formula & space group & case & functional & remark & result \\
\hline
ZnSe & F-43m & S migration by the interstitial mechanism, zinc-blende, charge 0 & HSE06 hybrid DFT & - & migration barrier (in all three dimensions) 0.35 eV \\
Ga$_{2}$O$_{3}$ (gallia) & C2/m & Mg$_{i}$ diffusion, β-phase, doubly positive & r2SCAN meta-GGA & - & migration barrier (along [0 1 0]) 0.62 eV; upper bound on the migration barrier (within the (2 0 -1) plane) 0.87 eV; upper bound on the migration barrier (in all three dimensions) 0.95 eV \\
SnO (stannous oxide) & P4/nmm & Sb$_{i}$ diffusion, tetragonal, singly negative & r2SCAN meta-GGA & - & migration barrier (within the (0 0 1) plane) 0.68 eV; upper bound on the migration barrier (in all three dimensions) 1.33 eV \\
BAs & F-43m & P migration by the vacancy mechanism, zinc-blende, on As's site, paired with a vacancy of As, charge +1 & r2SCAN meta-GGA & r2SCAN's barrier changed by +0.53 eV from the smaller supercell to the larger, so it may not be converged in the cell's size; The final single points moved r2SCAN's barrier by -0.16 eV, so it depends on the k-points, or on which electronic state a run finds; In r2SCAN the search met a form with two or more host atoms on other elements' sites, 4.3 eV under the path's top; In r2SCAN a state with 2 unpaired electrons is lower at the lowest form or the saddle, and no path was calculated in it & migration barrier (in all three dimensions) 5.91 eV \\
Y$_{2}$O$_{3}$ (yttrium(III) oxide) & - & Al$_{i}$ diffusion, bixbyite, singly positive & CCSD(T) embedded in RPA+ & this method missed its lab check & migration barrier (in all three dimensions) 0.90 eV \\
HfSiO$_{4}$ (hafnium orthosilicate) & I4$_{1}$/amd & C$_{i}$ diffusion, zircon-type, net charge +4 & r2SCAN meta-GGA & - & migration barrier (along [0 0 1]) 2.10 eV; upper bound on the migration barrier (in all three dimensions) 2.79 eV \\
LiTaO$_{3}$ (lithium tantalate) & R3c & Ag$_{i}$ diffusion, rhombohedral, singly positive & r2SCAN meta-GGA & - & migration barrier (in all three dimensions) 1.98 eV \\
GaN & - & Hf migration by the vacancy mechanism, wurtzite, on Ga's site, paired with a vacancy of Ga, charge -2 & r2SCAN meta-GGA & this method missed its lab check & migration barrier (within the (0 0 1) plane) 2.51 eV \\
Al$_{2}$O$_{3}$ (aluminium oxide) & - & Fe$_{i}$ diffusion, θ-phase, singly positive, unpaired electrons: 3 & CCSD(T) embedded in RPA+ & this method missed its lab check & migration barrier (along [0 1 0]) 0.26 eV \\
CdTe & - & Cr migration by the interstitial mechanism, zinc-blende, charge +1, unpaired electrons: 5 & HSE06 hybrid DFT & The lowest form's or the saddle's largest moves, in the smaller cell and then in HSE06, add up to over 0.8 Å, so HSE06's value is less sure; this method missed its lab check & migration barrier (in all three dimensions) 0.23 eV \\
InP (indium(III) phosphide) & - & Pd$_{i}$ diffusion, net charge 0 & r2SCAN meta-GGA & - & migration barrier (in all three dimensions) 0.58 eV \\
δ-tungsten mononitride & - & vacancy-mediated nitrogen self-diffusion, path: the easiest & r2SCAN on a learned potential's paths & - & migration barrier 1.51 eV \\
Co (cobalt) & P6$_{3}$/mmc & V$_{Co}$-mediated Si$_{Co}$ diffusion, hcp & r2SCAN meta-GGA & In r2SCAN this host's supercell distorts by itself, as its close-packed layers shift by about 0.02 Å into pairs, which gains about 0.3 eV & migration barrier (within the (0 0 1) plane) 0.75 eV; top of the highest hop in which the guest moves 0.75 eV; upper bound on the migration barrier (in all three dimensions) 0.81 eV; activation energy of diffusion 2.45 eV \\
TiO$_{2}$ (titania) & - & He$_{i}$ diffusion, anatase, net charge 0 & CCSD(T) embedded in RPA+ & this method missed its lab check & migration barrier (in all three dimensions) 0.20 eV \\
AlAs (aluminum arsenide) & - & Ca$_{i}$ diffusion, doubly positive & RPA+ on r2SCAN's orbitals & - & migration barrier (in all three dimensions) 1.56 eV \\
CaV2O4 & P21/c & Ca migration by the vacancy mechanism, charge: 2, path: the easiest & r2SCAN+U on a learned potential's paths & - & migration barrier 0.95 eV \\
BN & - & S migration by the interstitial mechanism, hexagonal, charge -2 & RPA+ on HSE06's orbitals & this method missed its lab check & migration barrier (within the (0 0 1) plane) 0.90 eV \\
Sc$_{2}$O$_{3}$ (scandium(III) oxide) & Ia-3 & V$_{Sc}$-mediated Ca$_{Sc}$ diffusion, bixbyite, net charge -4 & r2SCAN meta-GGA & The guest and the vacancy have formal charges of one sign, so they may repel, and be kept together only by the definition & migration barrier (in all three dimensions) 2.44 eV; top of the highest hop in which the guest moves 1.98 eV \\
Cs$_{2}$UO$_{4}$ (cesium monouranate) & I4/mmm & O$_{i}$ diffusion, path: the easiest & r2SCAN on a learned potential's paths & - & migration barrier 1.49 eV \\
GeO$_{2}$ (germanium oxide) & P4$_{2}$/mnm & W$_{i}$ diffusion, rutile, net charge +6 & HSE06 hybrid DFT & r2SCAN's barrier changed by -0.87 eV from the smaller supercell to the larger, so it may not be converged in the cell's size; In r2SCAN a form with the displaced host atom further from the guest, or the host further rearranged, lies up to 0.9 eV below the lowest compact form & migration barrier (along [0 0 1]) 1.82 eV \\
C (carbon) & - & Hf$_{i}$ diffusion, diamond-cubic, net charge 0 & RPA+ on r2SCAN's orbitals & - & migration barrier (in all three dimensions) 3.33 eV \\
SrTiO$_{3}$ (strontium titanium oxide) & - & Ca$_{i}$ diffusion, tetragonal, doubly positive & r2SCAN meta-GGA & this method missed its lab check & migration barrier (in all three dimensions) 1.40 eV \\
Si (silicon) & - & Pt$_{i}$ diffusion, net charge 0 & RPA+ on r2SCAN's orbitals & - & migration barrier (in all three dimensions) 0.29 eV \\
HfO2 & - & Co migration by the interstitial mechanism, monoclinic, charge 0, unpaired electrons: 1 & r2SCAN meta-GGA & this method missed its lab check & migration barrier (within the (1 0 0) plane) 2.13 eV \\
Ag2CdSiSe2S2 & C2 & Ag migration by the vacancy mechanism, charge: 1, path: the easiest & HSE06 on a learned potential's paths & - & migration barrier 0.43 eV \\
SiC (silicon carbide) & F-43m & W$_{i}$ diffusion, 3C, singly positive, unpaired electrons: 1 & r2SCAN meta-GGA & - & migration barrier (in all three dimensions) 1.46 eV \\
Ga$_{8}$BiAs$_{7}$ & F-43m & Ga$_{i}$ diffusion, ion charge: 3, path: the easiest & r2SCAN on a learned potential's paths & - & migration barrier 0.86 eV \\
Ge (germanium) & - & P$_{i}$ diffusion, singly positive & r2SCAN meta-GGA & - & migration barrier (in all three dimensions) 0.38 eV \\
ZrO$_{2}$ (zirconium oxide) & - & Ca$_{i}$ diffusion, monoclinic, doubly positive & r2SCAN meta-GGA & this method missed its lab check & migration barrier (within the (-1 0 2) plane) 2.18 eV \\
rock-salt strontia & - & vacancy-mediated oxygen self-diffusion, ion charge: -2, path: the easiest & HSE06 on a learned potential's paths & - & migration barrier 1.59 eV \\
BeO (beryllia) & - & V$_{O}$-mediated N$_{O}$ diffusion, wurtzite, singly positive & CCSD(T) embedded in RPA+ & this method missed its lab check & migration barrier (within the (0 0 1) plane) 2.53 eV \\
TmIrSn & P-62m & Ir migration by the interstitial mechanism, path: the easiest & r2SCAN on a learned potential's paths & - & migration barrier 0.50 eV \\